Sc3S2 [R-3m, No. 166], under +6.75% shear between [11-20] and [0001]
functional: r2SCAN meta-GGA
remark: without LO-TO splitting
top optical phonon: 362 cm-1

Pd2FrO3 [R-3m, No. 166]
functional: r2SCAN meta-GGA
electron mass (in the ab plane): 6.7 m_e
electron mass (along c): 9.6 m_e

Ti(SeO3)2 [P21/c], Ga on Ti's site
functional: r2SCAN with HSE06 band edges
zero phonon line (electron capture at charge 0): 3.13 eV
relaxation energy (electron capture at charge 0): 1.35 eV
mean phonon energy (electron capture at charge 0): 55 meV
lower bound on the Huang Rhys factor (electron capture at charge 0): 24.8
classical barrier to nonradiative capture (electron capture at charge 0): 0.59 eV
emission peak if radiative (electron capture at charge 0): 1.78 eV

Pt3RuSc2Si4 [P-4m2, No. 115]
functional: r2SCAN meta-GGA
shear modulus: 61.3 GPa
Young's modulus: 165 GPa
Poisson ratio: 0.35
density: 9.19 g/cm³
hydrostatic bulk modulus: 182 GPa
universal anisotropy index: 0.21

NiPd3 [Pnnm]
functional: r2SCAN meta-GGA
shear modulus: 63.4 GPa
Young's modulus: 170 GPa
Poisson ratio: 0.34
density: 11.1 g/cm³
hydrostatic bulk modulus: 179 GPa
universal anisotropy index: 0.24

Bi3MoO7 [C2]
functional: r2SCAN with the gap of HSE06, with independent particles
highest principal long-wave refractive index: 2.68
energy of the single oscillator that stands for its dispersion: 4.1 eV

La2Ca2Sb2N [I4/mmm, No. 139]
functional: r2SCAN+rVV10
absorption of a small sphere in water (400 to 700 nm): 9.8 μm²/μm³
absorption of a small sphere in water (700 to 1350 nm): 6.5 μm²/μm³

Tl4GeS4 [Cc, No. 9]
functional: r2SCAN with spin–orbit coupling
undoped conductivity over relaxation time (best conducting, 900 K): 0.00021 ×10¹⁸ per Ω m s
undoped conductivity over relaxation time (second, 900 K): 0.00018 ×10¹⁸ per Ω m s
undoped conductivity over relaxation time (third, 900 K): 0.00014 ×10¹⁸ per Ω m s

AgGeSiP3 [Cm, No. 8]
functional: r2SCAN meta-GGA
volume: 20 Å³/atom

CoAl/AlGaN2(000-1) contact
functional: r2SCAN with HSE06 band edges
remark: this method failed its lab check
electron barrier: 1.37 eV
hole barrier: 2.82 eV

orthorhombic LaLuO3(100) with a tetragonal BiOBr(001) overlayer
functional: r2SCAN+rVV10 with HSE06 band edges
valence offset (film less substrate): -1.24 eV
conduction offset (film less substrate): -5.00 eV

Zr2RhAu [Amm2]
functional: r2SCAN meta-GGA
bulk modulus: 156 GPa

Ga8Pd2Ir [C2/m, No. 12]
functional: r2SCAN meta-GGA
nearest neighbours (Ga–Ga): 2.45 Å
nearest neighbours (Ir–Ga): 2.49 Å
nearest neighbours (Pd–Ga): 2.63 Å

CrSO4·3H2O [Cc, No. 9]
functional: r2SCAN+U and HSE06
remark: signs depend on the cell's orientation
piezoelectric stress coefficient (e31): -0.01 C/m²
piezoelectric stress coefficient (e32): 0.00 C/m²
piezoelectric stress coefficient (e33): -0.59 C/m²
piezoelectric stress coefficient (e35): -0.09 C/m²

Sn3Pd4MgSr2 [P-4m2, No. 115]
functional: r2SCAN meta-GGA
Poisson ratio: 0.41
density: 7.09 g/cm³
hydrostatic bulk modulus: 77.1 GPa

Nb2W3Mo4 [P-3m1]
functional: HSE06 hybrid DFT
volume: 16 Å³/atom

cubic potassium fluorogermanate(110) surface, thickness t = 8.7 Å
functional: DFT (PBEsol)
computed smallest direct gap: 6.160 eV

Sn2PbBr6 [R-3m, No. 166]
functional: r2SCAN+rVV10
electron density of states mass: 0.64 m_e
effective density of conduction states at 300 K: 1.3e+19 per cm³
distance to the next conduction band: 0.11 eV
hole mass: 1.8 m_e
hole density of states mass: 3.2 m_e
effective density of valence states at 300 K: 1.5e+20 per cm³

Dion–Jacobson rubidium calcium niobate(001) surface
functional: r2SCAN meta-GGA
surface energy: 0.2 J/m2

GeWSSe3 [Pm, No. 6]
functional: MS-B86bl
density of states within about 0.2 eV of the Fermi level: 0.221 states/eV per atom

GaMg2 [P-62c, No. 190], at 2 gigapascals
functional: DFT (PBEsol)
density of states within about 0.4 eV of the Fermi level: 0.341 states/eV per atom

Rh2FeSi [P4/mmm]
functional: r2SCAN meta-GGA
plasma frequency: 5.75 eV
rms Fermi velocity: 6.20 ×10⁵ m/s
resistivity times mean free path: 10.6 ×10⁻¹⁶ Ω m²
lowest plasma frequency: 5.39 eV
highest plasma frequency: 6.40 eV
resistivity times mean free path along best axis: 9.28 ×10⁻¹⁶ Ω m²

PdSe (palladium monoselenide) [P42/mbc, No. 135]
functional: r2SCAN shifted to the HSE06 gap
refractive index at 589 nm (across c): 4.90
refractive index at 589 nm (along c): 4.61

amorphous Si65Ba35 oxynitride with 55% N
functional: r2SCAN+rVV10
remark: a learned potential made the glass
harmonic heat capacity (500 K): 0.550 J/(g K)
harmonic heat capacity (600 K): 0.580 J/(g K)